According to PET-OMat-S (machine-learned potential), CdSnSTe in Cm, #8 has a unit cell volume (16 atoms) of 523.8 Å³.
According to PBE, ErCo4B in P6/mmm, #191 has a unit cell volume of 146.0 Å³ and a number of formula units Z of 2.
At the HSE12s+SOC level, Hf4Bi7Sb in I-42m, #121 shows a unit cell volume (Z = 2) of 632.5 Å³.
According to MS-B86bl, gallium(II) sulfide (GaS) in Fm-3m, #225 has a unit cell volume (Z = 4) of 144.6 Å³.
At the r²SCAN level, TiPd9Te2 in P4/mmm, #123 shows a unit cell volume (12 atoms) of 194.6 Å³.
According to MACE-MPA-0+D3(BJ) (machine-learned potential), K2LaYTe4 in C2/m, #12 has a unit cell volume of 577.6 Å³ and a number of atoms in the cell of 16.
According to r²SCAN, Ni5B3 in I4/mcm, #140 has a unit cell volume of 269.8 Å³, a number of formula units Z of 4 and a volume per atom of 8.430 Å³.
According to PBEsol, Mg4SiGeO8 in P3m1 has a unit cell volume (14 atoms) of 150.7 Å³.
At the SevenNet-l3i5 (machine-learned potential) level, SnSrZr2O6 in P4/mmm, #123 shows a unit cell volume of 147.9 Å³, a number of atoms in the cell of 10 and a volume per atom of 14.79 Å³.
According to r²SCAN, PdGe2 in Pa-3, #205 has a unit cell volume of 223.4 Å³ and a number of atoms in the cell of 12.
At the r²SCAN level, HfTiO4 in I-4m2 shows a unit cell volume of 152.4 Å³ and a number of atoms in the cell of 12.
At the PET-OMat-S (machine-learned potential) level, Pt2ZnGe2 in P-3m1, #164 shows a unit cell volume of 87.20 Å³ and a number of formula units Z of 1.
According to CHGNet 0.3.0 (machine-learned potential), cadmium selenate (CdSeO4) in Cmcm, #63 has a unit cell volume of 363.9 Å³ and a number of atoms in the cell of 24.
At the r2SCAN+rVV10 level, WMoTe2S2 in P-6m2 shows a unit cell volume of 129.2 Å³ and a number of formula units Z of 1.
According to r²SCAN, Ca3In2P4 in C2/c, #15 has a unit cell volume of 903.6 Å³, a number of formula units Z of 4 and a volume per atom of 25.10 Å³.
At the r2SCAN+rVV10 level, LaLuTe3 in Cmcm shows a unit cell volume of 651.4 Å³ and a number of atoms in the cell of 20.
According to PW91, tungsten (W) has a unit cell volume of 32.48 Å³ and a number of atoms in the cell of 2.
According to r²SCAN, BaSrNBr in R3m, #160 has a unit cell volume (hexagonal axes, Z = 3) of 318.6 Å³.
At the PBE level, In6AsP2Sb3 in P31m shows a unit cell volume (Z = 1) of 382.0 Å³.
At the rigid-ion Morse (force field) level, Mg5ZnO6 in P31m, #157 shows a unit cell volume of 143.9 Å³ and a number of formula units Z of 1.
According to LDA, MgPb2SSe2 in P-3m1, #164 has a unit cell volume of 144.2 Å³, a number of formula units Z of 1 and a volume per atom of 24.04 Å³.
At the PBEsol level, titanium monosilicide (TiSi) in Cmmm, #65 shows a unit cell volume (Z = 2) of 56.59 Å³.
According to r2SCAN+rVV10, CeGeO4 in I41/a has a unit cell volume of 287.0 Å³ and a number of atoms in the cell of 24.
According to PBEsol, AlN in Fm-3m has a unit cell volume (8 atoms) of 66.20 Å³.